Q: What does r2SCAN meta-GGA give for ZrAuSn2 in P4/mmm?
A: The electric field gradient (EFG) Vzz at zirconium nuclei is -0.21 ×10²¹ V/m², the EFG asymmetry parameter η at the Zr site is 0.00, the Zr NQCC (absolute value) is 0.873 MHz, the frequency of the uppermost Zr NQR line is 0.262 MHz, the electric field gradient (EFG) Vzz at tin nuclei is 22.3 ×10²¹ V/m² and the EFG asymmetry parameter η at the Sn site is 0.02.

Task: estimate the r²SCAN+rVV10 result for C17H16O4S in Cc, monoclinic.
Answer: electric field gradient (EFG) Vzz at sulfur nuclei -25.1 ×10²¹ V/m², EFG asymmetry parameter η at the S site 0.73, S NQCC (absolute value) 42.2 MHz and frequency of the uppermost S NQR line 22.9 MHz

Q: What does r²SCAN+U give for Br1 Cl6 Rb2 U1 in P1, triclinic?
A: The electric field gradient (EFG) Vzz at bromine nuclei is -2.96 ×10²¹ V/m², the EFG asymmetry parameter η at the Br site is 0.58, the Br NQCC (absolute value) is 22.1 MHz and the frequency of the uppermost Br NQR line is 11.7 MHz.

Q: What does r2SCAN meta-GGA give for Ge2 La1 Pd2 Sc1 in P-3m1, trigonal?
A: The electric field gradient (EFG) Vzz at lanthanum nuclei is -2.89 ×10²¹ V/m², the EFG asymmetry parameter η at the La site is 0.00, the La NQCC (absolute value) is 14.4 MHz, the frequency of the uppermost La NQR line is 3.08 MHz, the electric field gradient (EFG) Vzz at scandium nuclei is 2.25 ×10²¹ V/m² and the EFG asymmetry parameter η at the Sc site is 0.00.

Q: What does r2SCAN meta-GGA give for Cu1 Fe2 In1 Se4 in I-42m, tetragonal?
A: The electric field gradient (EFG) Vzz at indium nuclei is -1.08 ×10²¹ V/m², the EFG asymmetry parameter η at the In site is 0.00, the In NQCC (absolute value) is 20.1 MHz, the frequency of the uppermost In NQR line is 3.36 MHz, the electric field gradient (EFG) Vzz at selenium nuclei is 11.8 ×10²¹ V/m² and the EFG asymmetry parameter η at the Se site is 0.29.

Task: estimate the r²SCAN+rVV10 result for Ac4 Br2 Ni1 Rh1 in P2/m, monoclinic.
Answer: electric field gradient (EFG) Vzz at nickel nuclei -1.65 ×10²¹ V/m², EFG asymmetry parameter η at the Ni site 0.33, Ni NQCC (absolute value) 6.47 MHz, frequency of the uppermost Ni NQR line 3.29 MHz, electric field gradient (EFG) Vzz at rhodium nuclei -4.36 ×10²¹ V/m² and EFG asymmetry parameter η at the Rh site 0.09

Task: estimate the r2SCAN meta-GGA result for Mg1 Pd4 Y1 in F-43m, cubic.
Answer: electric field gradient (EFG) Vzz at yttrium nuclei 0.00 ×10²¹ V/m², electric field gradient (EFG) Vzz at magnesium nuclei 0.00 ×10²¹ V/m², electric field gradient (EFG) Vzz at palladium nuclei -8.16 ×10²¹ V/m², EFG asymmetry parameter η at the Pd site 0.00, Pd NQCC (absolute value) 130 MHz and frequency of the uppermost Pd NQR line 39.0 MHz

Q: What does r2SCAN meta-GGA give for CuV4Se8 in F-43m?
A: The electric field gradient (EFG) Vzz at copper nuclei is 0.00 ×10²¹ V/m², the electric field gradient (EFG) Vzz at vanadium nuclei is 0.11 ×10²¹ V/m², the EFG asymmetry parameter η at the V site is 0.00, the V NQCC (absolute value) is 0.142 MHz and the frequency of the uppermost V NQR line is 0.030 MHz.

Q: What does r²SCAN+rVV10 give for As1 K1 S1 Se1 in Cc, monoclinic?
A: The electric field gradient (EFG) Vzz at potassium nuclei is 1.98 ×10²¹ V/m², the EFG asymmetry parameter η at the K site is 0.42, the K NQCC (absolute value) is 2.89 MHz, the frequency of the uppermost K NQR line is 1.49 MHz, the electric field gradient (EFG) Vzz at arsenic nuclei is -21.3 ×10²¹ V/m² and the EFG asymmetry parameter η at the As site is 0.34.

Task: estimate the r2SCAN meta-GGA result for Ba1 Pu1 Rh1 S3 in Cmcm, orthorhombic.
Answer: electric field gradient (EFG) Vzz at barium nuclei -4.24 ×10²¹ V/m², EFG asymmetry parameter η at the Ba site 0.74, Ba NQCC (absolute value) 24.2 MHz, frequency of the uppermost Ba NQR line 13.2 MHz, electric field gradient (EFG) Vzz at rhodium nuclei -9.26 ×10²¹ V/m² and EFG asymmetry parameter η at the Rh site 0.84

Q: What does r2SCAN meta-GGA give for La2Au3Zn4Ga in P-4m2?
A: The electric field gradient (EFG) Vzz at lanthanum nuclei is 5.77 ×10²¹ V/m², the EFG asymmetry parameter η at the La site is 0.12, the La NQCC (absolute value) is 28.7 MHz, the frequency of the uppermost La NQR line is 6.15 MHz, the electric field gradient (EFG) Vzz at gallium nuclei is -7.48 ×10²¹ V/m² and the EFG asymmetry parameter η at the Ga site is 0.00.

Q: What does r2SCAN meta-GGA give for F6 Fr2 Se1 in P-3m1, trigonal?
A: The electric field gradient (EFG) Vzz at francium nuclei is 5.45 ×10²¹ V/m², the EFG asymmetry parameter η at the Fr site is 0.00, the electric field gradient (EFG) Vzz at selenium nuclei is 0.32 ×10²¹ V/m², the EFG asymmetry parameter η at the Se site is 0.00, the electric field gradient (EFG) Vzz at fluorine nuclei is 13.2 ×10²¹ V/m² and the EFG asymmetry parameter η at the F site is 0.04.

Task: estimate the r2SCAN meta-GGA result for Fe1 Ga2 Ni9 in P4/mmm, tetragonal.
Answer: electric field gradient (EFG) Vzz at iron nuclei 0.66 ×10²¹ V/m², EFG asymmetry parameter η at the Fe site 0.00, electric field gradient (EFG) Vzz at gallium nuclei 0.08 ×10²¹ V/m², EFG asymmetry parameter η at the Ga site 0.00, Ga NQCC (absolute value) 0.317 MHz and frequency of the uppermost Ga NQR line 0.158 MHz

Task: estimate the r2SCAN meta-GGA result for C1 Sb1 Zr3 in Cmcm, orthorhombic.
Answer: electric field gradient (EFG) Vzz at carbon nuclei -0.27 ×10²¹ V/m², EFG asymmetry parameter η at the C site 0.83, electric field gradient (EFG) Vzz at antimony nuclei 5.47 ×10²¹ V/m², EFG asymmetry parameter η at the Sb site 0.46, Sb NQCC (absolute value) 71.8 MHz and frequency of the uppermost Sb NQR line 20.7 MHz

Task: estimate the r2SCAN meta-GGA result for W2IrB2 in Immm.
Answer: electric field gradient (EFG) Vzz at boron nuclei -0.48 ×10²¹ V/m², B NQCC (absolute value) 0.472 MHz and frequency of the uppermost B NQR line 0.240 MHz

Task: estimate the r²SCAN+U result for CaCoOsO6 in P312.
Answer: electric field gradient (EFG) Vzz at calcium nuclei -0.36 ×10²¹ V/m², EFG asymmetry parameter η at the Ca site 0.03, Ca NQCC (absolute value) 0.354 MHz, frequency of the uppermost Ca NQR line 0.076 MHz and electric field gradient (EFG) Vzz at cobalt nuclei 1.14 ×10²¹ V/m²

Q: What does r2SCAN meta-GGA give for Mg1 Ru4 Y5 in P4/mmm, tetragonal?
A: The electric field gradient (EFG) Vzz at magnesium nuclei is -0.20 ×10²¹ V/m², the EFG asymmetry parameter η at the Mg site is 0.00, the Mg NQCC (absolute value) is 0.980 MHz and the frequency of the uppermost Mg NQR line is 0.294 MHz.

Task: estimate the r2SCAN meta-GGA result for Ca2RuSbO6 in P21/c.
Answer: electric field gradient (EFG) Vzz at calcium nuclei -2.46 ×10²¹ V/m², EFG asymmetry parameter η at the Ca site 0.16, Ca NQCC (absolute value) 2.42 MHz, frequency of the uppermost Ca NQR line 0.518 MHz, electric field gradient (EFG) Vzz at ruthenium nuclei -17.1 ×10²¹ V/m² and EFG asymmetry parameter η at the Ru site 0.55

Task: estimate the r2SCAN meta-GGA result for As2 Fe1 Ir1 Rb1 in I-4m2, tetragonal.
Answer: electric field gradient (EFG) Vzz at rubidium nuclei -4.07 ×10²¹ V/m², EFG asymmetry parameter η at the Rb site 0.02, Rb NQCC (absolute value) 13.1 MHz, frequency of the uppermost Rb NQR line 6.57 MHz and EFG asymmetry parameter η at the Fe site 0.06

Task: estimate the r2SCAN meta-GGA result for Ba1 N2 Rh2 Sr1 in P-4m2, tetragonal.
Answer: electric field gradient (EFG) Vzz at barium nuclei -15.3 ×10²¹ V/m², EFG asymmetry parameter η at the Ba site 0.00, Ba NQCC (absolute value) 87.1 MHz, frequency of the uppermost Ba NQR line 43.6 MHz, electric field gradient (EFG) Vzz at strontium nuclei -4.16 ×10²¹ V/m² and EFG asymmetry parameter η at the Sr site 0.00

Task: estimate the r²SCAN+U result for Cr1 O10 Si4 in P-1, triclinic.
Answer: electric field gradient (EFG) Vzz at chromium nuclei -7.07 ×10²¹ V/m², EFG asymmetry parameter η at the Cr site 0.14, Cr NQCC (absolute value) 25.6 MHz and frequency of the uppermost Cr NQR line 12.9 MHz

Q: What does r2SCAN meta-GGA give for La1 Rh1 Ru1 Si2 in I-4m2, tetragonal?
A: The electric field gradient (EFG) Vzz at silicon nuclei is 2.54 ×10²¹ V/m² and the EFG asymmetry parameter η at the Si site is 0.55.

Q: What does r²SCAN+rVV10 give for La6BiAs3Te2 in C2/m?
A: The electric field gradient (EFG) Vzz at bismuth nuclei is 3.95 ×10²¹ V/m², the EFG asymmetry parameter η at the Bi site is 0.37, the Bi NQCC (absolute value) is 40.4 MHz, the frequency of the uppermost Bi NQR line is 6.65 MHz, the electric field gradient (EFG) Vzz at tellurium nuclei is -1.41 ×10²¹ V/m² and the EFG asymmetry parameter η at the Te site is 0.79.

Q: What does r2SCAN meta-GGA give for Ir2 Sn3 Ti3 in P-62m, hexagonal?
A: The electric field gradient (EFG) Vzz at titanium nuclei is 5.40 ×10²¹ V/m², the EFG asymmetry parameter η at the Ti site is 0.08, the Ti NQCC (absolute value) is 32.3 MHz, the frequency of the uppermost Ti NQR line is 6.91 MHz, the electric field gradient (EFG) Vzz at tin nuclei is -14.0 ×10²¹ V/m² and the EFG asymmetry parameter η at the Sn site is 0.09.